CoPd (P63/mmc) by PBEsol (remark: another spin order may be lower) -> net magnetic moment 2.21 μB per formula unit
Na2Fe7F18 (P1) by r2SCAN+U -> net magnetic moment 6.00 μB per formula unit
CrTlCs<sub>2</sub>Se<sub>3</sub> (C2/m) by PBE -> net magnetic moment 0.00 μB per formula unit
rock-salt ThGe by r2SCAN -> net magnetic moment 0.00 μB per formula unit
InCdLa (P6<sub>3</sub>/mmc) by r2SCAN -> net magnetic moment 0.00 μB per formula unit
Zn<sub>2</sub>HgTe<sub>2</sub>S (Cmc2<sub>1</sub>) by r2SCAN+rVV10 -> net magnetic moment 0.00 μB per formula unit
Al<sub>4</sub>Co<sub>5</sub>Ge (P4/mmm) by PBEsol (remark: other calculations of this phase find no net moment) -> net magnetic moment 1.27 μB per formula unit
Cu<sub>6</sub>Nd<sub>2</sub>Ba<sub>4</sub>O<sub>13</sub> (Pmmm) by r2SCAN (remark: 4f moments left out) -> net magnetic moment 0.00 μB per formula unit
Pt<sub>3</sub>CrTe<sub>8</sub> (C2/m) by r2SCAN+rVV10 (remark: other calculations of this phase find no net moment) -> net magnetic moment 2.87 μB per formula unit
CoMnSi (Pnma) by r2SCAN -> net magnetic moment 3.95 μB per formula unit
Mn2Ga2Ge (P-3m1) by r2SCAN+rVV10 (remark: another spin order may be lower) -> net magnetic moment 5.05 μB per formula unit
Ba2MnSi2O7 (P-421m) by r2SCAN+U -> net magnetic moment 0.00 μB per formula unit
VMg<sub>7</sub> (Fm-3m) by PBE (remark: not the ground state) -> net magnetic moment 2.73 μB per formula unit
Ta<sub>2</sub>AsSe<sub>2</sub> (R3m) by r2SCAN+D4 -> net magnetic moment 0.00 μB per formula unit
CdI2-type titanium ditelluride by r2SCAN+D4 -> net magnetic moment 0.00 μB per formula unit
Sn<sub>3</sub>La<sub>5</sub>C (P6<sub>3</sub>/mcm) by r2SCAN+rVV10 -> net magnetic moment 0.91 μB per formula unit
chalcopyrite copper aluminum diselenide by HSE06 -> net magnetic moment 0.00 μB per formula unit
β-ferric molybdate by r2SCAN+U -> net magnetic moment 0.00 μB per formula unit
Al<sub>2</sub>Zn<sub>15</sub>Sc<sub>2</sub> (R-3m) by r2SCAN -> net magnetic moment 0.00 μB per formula unit
MnSe (manganese selenide) (P6<sub>3</sub>/mmc) by PBEsol (remark: not the ground state) -> net magnetic moment 3.87 μB per formula unit
NpFe2 (Fd-3m) by PBEsol -> net magnetic moment 0.94 μB per formula unit
NaNbF<sub>6</sub> (sodium hexafluoroniobate) (C2/m) by r2SCAN+U -> net magnetic moment 0.00 μB per formula unit
GaY (Cmcm) by PBE -> net magnetic moment 0.00 μB per formula unit
ZnMnSr<sub>2</sub>O<sub>2</sub>SeS (P3m1) by PBEsol (remark: doubtful: a reported test of magnetic order or of stability may not show what is said of it; another spin order may be lower) -> net magnetic moment 5.00 μB per formula unit
Al<sub>2</sub>Ir<sub>2</sub>FeMnNb<sub>2</sub> (P-4m2) by PBEsol (remark: another spin order may be lower) -> net magnetic moment 0.89 μB per formula unit
La2Ru (I4/mcm) by PBE -> net magnetic moment 0.00 μB per formula unit
Np<sub>2</sub>BaCs<sub>2</sub>O<sub>7</sub> (I4/mmm) by r2SCAN+U -> net magnetic moment 0.00 μB per formula unit
Na3Lu3Te2O12 (P1) by HSE06 -> net magnetic moment 0.00 μB per formula unit
L10 PtCo (P4/mmm) by rSCAN -> net magnetic moment 2.53 μB per formula unit
CsFe2O3Cl (P6322) by PBE -> net magnetic moment 0.00 μB per formula unit
TlNi<sub>2</sub>Fe<sub>2</sub> (R-3m) by HSE12s (remark: another spin order may be lower) -> net magnetic moment 8.19 μB per formula unit
Cu<sub>2</sub>CoSc<sub>3</sub> (P2/m) by r2SCAN -> net magnetic moment 0.18 μB per formula unit